DFT results

Task: estimate the DFT (r2SCAN) result for ZrIrPdZn in F-43m.
Answer: NN Ir–Zn separation 2.75 Å, NN Zr–Ir separation 2.75 Å and NN Zr–Pd separation 2.75 Å